[r2SCAN meta-GGA] CaIn2S4 (space group Cccm): cell volume = 685.2 Å³, number of formula units Z = 4, volume per atom = 24.47 Å³
[r2SCAN meta-GGA] Al3Ni4Si (space group P-3m1, trigonal): cell volume (Z = 1) = 98.48 Å³
[r2SCAN+D3(BJ)] CdLa2N2 (space group I4/mmm): unit cell volume (10 atoms) = 194.0 Å³
[r2SCAN-L] PbCsCO3F (space group P-6m2, hexagonal): unit cell volume = 126.6 Å³, number of atoms in the cell = 7, volume per atom = 18.09 Å³
[r2SCAN meta-GGA] FeMn3Ge3 (space group P2, monoclinic): cell volume V = 1084 Å³, number of formula units Z = 11, volume per atom = 14.08 Å³
[MACE-MPA-0 (machine-learned potential)] NiRh3Al6 (space group Amm2): volume of the unit cell = 271.5 Å³, number of atoms in the cell = 20
[DFT (PBE)] Cd2SrSb2 (space group P-3m1, trigonal): unit cell volume (Z = 1) = 156.2 Å³
[r2SCAN meta-GGA] Hf9Ca4Li2N14 (space group P-3m1, trigonal): unit-cell volume (Z = 1) = 348.6 Å³
[PET-OMat-S (machine-learned potential)] BaAuFeAs2 (space group F222): unit cell volume (Z = 4) = 463.3 Å³, volume per atom = 23.16 Å³
[r2SCAN+rVV10] NaBiS2 (sodium bismuth sulfide) (space group I41/amd, tetragonal): unit cell volume = 367.8 Å³, number of formula units Z = 4
[r2SCAN+rVV10] MnCr2V (space group F-43m, cubic) (remark: doubtful): unit cell volume (Z = 4) = 206.5 Å³, volume per atom = 12.90 Å³
[vdW-DF3-opt2] KOs2O6 (space group Fd-3m): volume of the unit cell (72 atoms) = 1039 Å³
[r2SCAN+rVV10] Sn2ZrSeS5 (space group P3m1, trigonal): unit-cell volume = 210.5 Å³, number of formula units Z = 1
[HSE06 hybrid DFT] Cu3Al5 (space group P2/m): volume of the unit cell = 115.5 Å³, number of atoms in the cell = 8
[rVV10] magnesium aluminate spinel: unit-cell volume = 548.2 Å³, number of formula units Z = 8
[DFT-LDA] Ga2HgCoSr (space group P4/mmm, tetragonal): unit cell volume = 101.4 Å³, number of formula units Z = 1